MgHf2Pd9 in P4/mmm by DFT-r2SCAN (remark: metallic, and in good metals electrons carry most of the heat) -> bulk over shear modulus 2.38, longitudinal sound speed 4.73 km/s, transverse sound speed 2.46 km/s, mean sound speed 2.75 km/s, Debye temperature 327 K, minimum lattice thermal conductivity 0.86 W/(m K)
Gd2OSe2 in Pnma by DFT-r2SCAN -> computed least direct gap 1.98 eV
AgMg2GaS4 in I-42m, vacancy on the gallium sublattice (VGa) by DFT-HSE06 (remark: further charges may be stable) -> transition level above valence band (+3/+2) 0.26 eV, transition level below conduction band (+3/+2) 3.01 eV, transition level above valence band (+2/+1) 0.44 eV, transition level below conduction band (+2/+1) 2.82 eV, transition level above valence band (+1/0) 1.05 eV, transition level below conduction band (+1/0) 2.22 eV
SrTiNiAs2 in I-4m2 by DFT-PBEsol -> energy of formation -0.9 eV/atom
WO3(001) on a Si3Ge(110) [diamond structure (100)] substrate by r2SCAN+rVV10 with HSE06 band edges -> valence offset (film less substrate) -2.60 eV, conduction offset (film less substrate) -1.76 eV
MgAlF5 in P212121 by DFT-r2SCAN -> distance to the next valence band 0.00 eV
K2CuRh3F12 in C2/m by DFT-r2SCAN -> nearest neighbours (Cu–F) 1.97 Å, nearest neighbours (Rh–F) 1.98 Å, nearest neighbours (K–F) 2.66 Å
Cr2GeO4F2 in Pnma by r2SCAN+U -> bulk over shear modulus 1.66, longitudinal sound speed 6.88 km/s, transverse sound speed 3.98 km/s, mean sound speed 4.41 km/s, Debye temperature 591 K, minimum lattice thermal conductivity 1.7 W/(m K)
Ti2MoTe4 in C2/m by DFT-r2SCAN -> energy of formation -0.6 eV/atom
RbSbF6 in R-3, (11-20) surface, ending in F over F and F by DFT-r2SCAN -> outer atoms move out from slab middle (F) 0.01 Å
ordered Mg0.5Cd0.25Zn0.25Te in Cm by DFT-PBEsol -> hole mass (harmonic mean over directions) 0.260 m_e
Zr3Cu4Si2 on GaAs(001) by r2SCAN with HSE06 band edges (remark: this method failed its lab check) -> electron barrier 0.54 eV, hole barrier 0.68 eV